According to DFT-r2SCAN, VPbKO4 [P-1] has a unit cell volume of 472.9 Å³ and a number of atoms in the cell of 28.
According to DFT-PBE, IrMgK2O6 [Fm-3m] has a conventional cell volume (40 atoms) of 511.6 Å³ and a volume per atom of 12.79 Å³.
At the DFT-r2SCAN level, Fe3MnZr2 [R-3m] shows a unit cell volume (hexagonal axes, Z = 3) of 272.2 Å³.
At the DFT-PBE level, In2B2N3P [Cm] shows a cell volume V (16 atoms) of 199.2 Å³ and a volume per atom of 12.45 Å³.
At the DFT-r2SCAN level, TiPt5Mg3Sr3O18 [C2] shows a unit cell volume (Z = 2) of 838.2 Å³.
At the EAM (force field) level, PdMo8 [I4/mmm] shows a unit cell volume (18 atoms) of 283.1 Å³.
At the PET-OMat-S (machine-learned potential) level, Al2Ga3N5 [R3m] shows a volume of the unit cell (hexagonal axes) of 339.2 Å³ and a number of atoms in the cell of 30.
At the vdW-DF2 level, Sc2Ti2Se7 [C2/m] shows a unit-cell volume (22 atoms) of 652.1 Å³.
At the PET-MAD-S 1.6 (machine-learned potential) level, Sn4C3Ge [Amm2] shows a unit cell volume (Z = 2) of 302.5 Å³ and a volume per atom of 18.91 Å³.
At the r²SCAN+rVV10 level, Bi4PtPd [P21/c] shows a unit cell volume (12 atoms) of 305.8 Å³.
At the rev-vdW-DF2 level, PtTe2Br6 [P-1] shows a cell volume V of 295.9 Å³ and a number of formula units Z of 1.
According to r²SCAN+rVV10, NiGeTe2 [P4/nmm] has a unit cell volume (Z = 2) of 200.9 Å³.
At the MACE-MPA-0 (machine-learned potential) level, Zr2HfN3 [P21/m] shows a unit cell volume (12 atoms) of 144.6 Å³.
According to DFT-r2SCAN, Co4U3Ge7 [I4/mmm] has a unit cell volume (Z = 2) of 469.3 Å³ and a volume per atom of 16.76 Å³.
At the r²SCAN+U level, FrNiC2O6 [R-3] shows a volume of the conventional unit cell (hexagonal axes, Z = 3) of 431.1 Å³.
According to MACE-MPA-0 (machine-learned potential), NiPt2Fe [P4/mmm] has a conventional cell volume (4 atoms) of 55.12 Å³.
At the DFT-PBEsol level, Ca4Pt4SiGe3 [R3] shows a cell volume V (hexagonal axes) of 785.0 Å³ and a number of atoms in the cell of 36.
According to DFT-HSE06, aluminum antimonate [P21212] has a volume of the unit cell (12 atoms) of 120.0 Å³.
At the DFT-PBEsol level, GaIn4P3Sb2 [Imm2] (remark: doubtful: it relaxed to a cell whose proportions differ from the given one's by over 8%) shows a unit cell volume of 554.2 Å³, a number of atoms in the cell of 20 and a volume per atom of 27.71 Å³.
At the DFT-PBEsol level, rutile-type silica shows a volume of the unit cell (6 atoms) of 47.20 Å³ and a volume per atom of 7.867 Å³.
At the DFT-r2SCAN level, In3Rh [P42/mnm] shows a unit cell volume (16 atoms) of 355.0 Å³.
At the DFT-r2SCAN level, K2Sb2SO4F6 [P21/c] shows a conventional cell volume of 975.6 Å³, a number of atoms in the cell of 60 and a volume per atom of 16.26 Å³.
According to DFT-PBEsol, Hg15Mn2S3 [P-6m2] has a unit cell volume of 445.2 Å³ and a number of atoms in the cell of 20.
According to SevenNet-l3i5 (machine-learned potential), Zn2MgRbKSe4 [Cm] has a cell volume of 483.3 Å³ and a number of atoms in the cell of 18.